cubic perovskite F₃KMg | GGA-PBE | unit cell volume 66.50 Å³ | number of atoms in the cell 5 | volume per atom 13.30 Å³